Calculations on PbOHCl (P63mc) with HSE06 yield a calculated band gap of 4.21 eV.